{"formula": "Ce2NiO2Se2", "sg": "P-4m2", "xc": "r2SCAN meta-GGA", "energy above the convex hull [meV/atom]": 0.0, "cohesive energy (E_coh) [eV per atom]": 5.84, "N(EF) [per eV per atom]": 0.76, "band value of the electronic specific heat coefficient [mJ/(mol K²)]": 12.46, "ρ [g/cc]": 7.06}
{"formula": "Li2EuMg2Ge2", "sg": "R-3m, No. 166", "xc": "r2SCAN meta-GGA", "energy above the convex hull [meV/atom]": 5, "cohesive energy (E_coh) [eV per atom]": 2.86, "N(EF) [per eV per atom]": 0.19, "band value of the electronic specific heat coefficient [mJ/(mol K²)]": 3.22, "ρ [g/cc]": 4.14}
{"formula": "4H-BaCrO3", "sg": "P63/mmc, No. 194", "xc": "r2SCAN+U", "energy above the convex hull [meV/atom]": 64, "N(EF) [per eV per atom]": 0.60, "band value of the electronic specific heat coefficient [mJ/(mol K²)]": 7.10, "ρ [g/cc]": 6.13}
{"formula": "Y3Pd3Al8", "sg": "Immm, No. 71", "xc": "r2SCAN meta-GGA", "energy above the convex hull [meV/atom]": 52, "cohesive energy (E_coh) [eV per atom]": 4.55, "N(EF) [per eV per atom]": 0.35, "band value of the electronic specific heat coefficient [mJ/(mol K²)]": 11.5, "ρ [g/cc]": 5.11}
{"formula": "Ni2P5O16", "sg": "P2/c", "xc": "r2SCAN+U", "energy above the convex hull [meV/atom]": 112, "N(EF) [per eV per atom]": 0.15, "band value of the electronic specific heat coefficient [mJ/(mol K²)]": 8.3, "ρ [g/cc]": 2.98}
{"formula": "HfTi2Pd2", "sg": "I4/mmm, No. 139", "xc": "r2SCAN meta-GGA", "energy above the convex hull [meV/atom]": 36, "cohesive energy (E_coh) [eV per atom]": 5.30, "N(EF) [per eV per atom]": 0.63, "band value of the electronic specific heat coefficient [mJ/(mol K²)]": 7.40, "ρ [g/cc]": 9.71, "energy of formation including the spin-orbit interaction [eV per atom]": -0.508}
{"formula": "CeNpPO", "sg": "Cmc21", "xc": "r2SCAN+rVV10", "energy above the convex hull [meV/atom]": 162, "cohesive energy (E_coh) [eV per atom]": 6.06, "N(EF) [per eV per atom]": 0.90, "band value of the electronic specific heat coefficient [mJ/(mol K²)]": 8.48, "ρ [g/cc]": 7.71, "energy of formation including the spin-orbit interaction [eV per atom]": -2.114}
{"formula": "Ca11Mg9Zn4", "sg": "Cmmm, No. 65", "xc": "r2SCAN meta-GGA", "energy above the convex hull [meV/atom]": 42, "cohesive energy (E_coh) [eV per atom]": 1.96, "N(EF) [per eV per atom]": 0.81, "band value of the electronic specific heat coefficient [mJ/(mol K²)]": 46.1, "ρ [g/cc]": 2.22}
{"formula": "YVFe10Co", "sg": "Imm2, No. 44", "xc": "r2SCAN meta-GGA", "energy above the convex hull [meV/atom]": 38, "cohesive energy (E_coh) [eV per atom]": 4.68, "N(EF) [per eV per atom]": 0.47, "band value of the electronic specific heat coefficient [mJ/(mol K²)]": 14.6, "ρ [g/cc]": 7.33}
{"formula": "La6RhPd3", "sg": "P21/c, No. 14", "xc": "r2SCAN meta-GGA", "energy above the convex hull [meV/atom]": 60, "cohesive energy (E_coh) [eV per atom]": 4.77, "N(EF) [per eV per atom]": 0.87, "band value of the electronic specific heat coefficient [mJ/(mol K²)]": 20.5, "ρ [g/cc]": 6.92}
{"formula": "Rh2GaSi", "sg": "P4/mmm", "xc": "r2SCAN meta-GGA", "energy above the convex hull [meV/atom]": 84, "cohesive energy (E_coh) [eV per atom]": 5.30, "N(EF) [per eV per atom]": 0.31, "band value of the electronic specific heat coefficient [mJ/(mol K²)]": 2.92, "ρ [g/cc]": 9.49}
{"formula": "YbCuGe", "sg": "P63/mmc", "xc": "r2SCAN meta-GGA", "energy above the convex hull [meV/atom]": 16, "cohesive energy (E_coh) [eV per atom]": 3.88, "N(EF) [per eV per atom]": 1.58, "band value of the electronic specific heat coefficient [mJ/(mol K²)]": 11.16, "ρ [g/cc]": 8.95, "energy of formation including the spin-orbit interaction [eV per atom]": -0.632, "experiment": "YbCuGe (hexagonal): Sommerfeld coefficient = 1.35 mJ/(mol K²) (specific heat), density = 9.49 g/cm³ (298 K)"}
{"formula": "Y3O2N", "sg": "Pnma, No. 62", "xc": "r2SCAN meta-GGA", "energy above the convex hull [meV/atom]": 94, "cohesive energy (E_coh) [eV per atom]": 6.53, "N(EF) [per eV per atom]": 0.27, "band value of the electronic specific heat coefficient [mJ/(mol K²)]": 3.78, "ρ [g/cc]": 6.16}
{"formula": "Ba8NiAu2", "sg": "C2/m, No. 12", "xc": "r2SCAN meta-GGA", "energy above the convex hull [meV/atom]": 40, "cohesive energy (E_coh) [eV per atom]": 2.81, "N(EF) [per eV per atom]": 0.86, "band value of the electronic specific heat coefficient [mJ/(mol K²)]": 22.2, "ρ [g/cc]": 4.85, "energy of formation including the spin-orbit interaction [eV per atom]": -0.280}
{"formula": "Ti5Ga2C3", "sg": "R-3m, No. 166", "xc": "r2SCAN meta-GGA", "energy above the convex hull [meV/atom]": 0.0, "cohesive energy (E_coh) [eV per atom]": 6.09, "N(EF) [per eV per atom]": 0.29, "band value of the electronic specific heat coefficient [mJ/(mol K²)]": 6.9, "ρ [g/cc]": 5.32}
{"formula": "Rh6B3As", "sg": "P21/m, No. 11", "xc": "r2SCAN meta-GGA", "energy above the convex hull [meV/atom]": 73, "cohesive energy (E_coh) [eV per atom]": 5.77, "N(EF) [per eV per atom]": 0.45, "band value of the electronic specific heat coefficient [mJ/(mol K²)]": 10.6, "ρ [g/cc]": 9.83}
{"formula": "MnRh4In3", "sg": "P4/mmm, No. 123", "xc": "r2SCAN meta-GGA", "energy above the convex hull [meV/atom]": 0.0, "cohesive energy (E_coh) [eV per atom]": 4.56, "N(EF) [per eV per atom]": 0.19, "band value of the electronic specific heat coefficient [mJ/(mol K²)]": 3.52, "ρ [g/cc]": 10.62}
{"formula": "K2CrI4", "sg": "I4/mmm", "xc": "r2SCAN+U+rVV10", "energy above the convex hull [meV/atom]": 59, "N(EF) [per eV per atom]": 0.10, "band value of the electronic specific heat coefficient [mJ/(mol K²)]": 1.75, "ρ [g/cc]": 3.82, "energy of formation including the spin-orbit interaction [eV per atom]": -1.138}
{"formula": "Ni15In4Si", "sg": "P4/mmm, No. 123", "xc": "r2SCAN meta-GGA", "energy above the convex hull [meV/atom]": 62, "cohesive energy (E_coh) [eV per atom]": 4.32, "N(EF) [per eV per atom]": 0.73, "band value of the electronic specific heat coefficient [mJ/(mol K²)]": 34.4, "ρ [g/cc]": 9.31}
{"formula": "ordered Hf0.5Zr4.5Al", "sg": "P4/mmm, No. 123", "xc": "r2SCAN meta-GGA", "energy above the convex hull [meV/atom]": 43, "cohesive energy (E_coh) [eV per atom]": 5.57, "N(EF) [per eV per atom]": 0.95, "band value of the electronic specific heat coefficient [mJ/(mol K²)]": 13.44, "ρ [g/cc]": 6.70, "energy of formation including the spin-orbit interaction [eV per atom]": -0.172}
{"formula": "Sc2CuAl3", "sg": "P63/mmc", "xc": "r2SCAN meta-GGA", "energy above the convex hull [meV/atom]": 6, "cohesive energy (E_coh) [eV per atom]": 4.30, "N(EF) [per eV per atom]": 0.64, "band value of the electronic specific heat coefficient [mJ/(mol K²)]": 9.06, "ρ [g/cc]": 3.81}
{"formula": "GaIrO4", "sg": "P21/c, No. 14", "xc": "r2SCAN meta-GGA", "energy above the convex hull [meV/atom]": 0.0, "cohesive energy (E_coh) [eV per atom]": 4.90, "N(EF) [per eV per atom]": 0.09, "band value of the electronic specific heat coefficient [mJ/(mol K²)]": 1.20, "ρ [g/cc]": 8.72, "energy of formation including the spin-orbit interaction [eV per atom]": -1.368}
{"formula": "Hf2PdPt", "sg": "Amm2", "xc": "r2SCAN meta-GGA", "energy above the convex hull [meV/atom]": 0.0, "cohesive energy (E_coh) [eV per atom]": 6.59, "N(EF) [per eV per atom]": 0.48, "band value of the electronic specific heat coefficient [mJ/(mol K²)]": 4.48, "ρ [g/cc]": 14.72, "energy of formation including the spin-orbit interaction [eV per atom]": -0.960}
{"formula": "Th2PuP3", "sg": "Immm, No. 71", "xc": "r2SCAN meta-GGA", "energy above the convex hull [meV/atom]": 8, "cohesive energy (E_coh) [eV per atom]": 5.91, "N(EF) [per eV per atom]": 0.50, "band value of the electronic specific heat coefficient [mJ/(mol K²)]": 7.08, "ρ [g/cc]": 8.92, "energy of formation including the spin-orbit interaction [eV per atom]": -1.691}